Simulation summary

## orthorhombic zirconium silicate (ZrSiO$_{4}$) (Cmmm)
PW91 results
cell volume: 126.1 Å³
number of atoms in the cell: 12

## orthorhombic WAs (Cmcm)
r²SCAN results
cell volume: 380.6 Å³
number of atoms in the cell: 24

## MgPd5P4 (P4/mmm)
r2SCAN+rVV10 results
cell volume: 155.4 Å³
number of formula units Z: 1

## tetragonal V$_{2}$CN (P4/mmm)
LDA results
cell volume: 33.89 Å³
number of formula units Z: 1